compound; space group; system; functional; remark; result
YTiIr2Al; I-4m2; -; r²SCAN; -; "4d-projected electron count per Y site in the occupied bands 1.9; mean energy of the filled yttrium 4d states measured from the Fermi level -2.89 eV; 3d-projected electron count per Ti site in the occupied bands 2.8; mean energy of the filled titanium 3d states measured from the Fermi level -2.46 eV; 5d-projected electron count per Ir site in the occupied bands 8.1; mean energy of the filled iridium 5d states measured from the Fermi level -3.18 eV"
Ge(SeO3)2; P21/c; (010) surface, terminated by O over O, Se, O and Ge; r²SCAN; -; "energy of occupied surface states above the valence band maximum 0.97 eV; azimuthally averaged tensile surface stress 0.2 N/m"
InGaAs2; I-42d; neutral Ga vacancy, Ga-rich; r²SCAN+rVV10; -; formation energy E_f 3.6 eV
LiFeMo2O8; P-1; -; r²SCAN+U; -; "shortest Mo–O distance 1.71 Å; shortest Fe–O distance 1.96 Å; shortest Li–O distance 1.98 Å"
Ge4PbC3; P3m1; in the Ge4SnC3 lattice; r²SCAN; -; lowest zone-centre optic mode frequency (negative when imaginary) 54.14 1/cm
Sn5Sb2; R-3m; -; rev-vdW-DF2; -; volume 28 Å^3/atom
In2GaAlAs3P; Cm; -1% isotropic strain within the (001) plane; r²SCAN; -; volume 25 Å^3/atom
LiLa2FeO6; R-3; -2% isotropic strain within the (11-20) plane; HSE06; not the ground state; "direction-averaged hole mass mh (harmonic mean) 1.316 m_0; largest local magnetic moment (spin contribution) 2.677 μB; E_strain 7.639 meV/atom; half-trace of the in-plane stress tensor (compression negative) -5.750 GPa"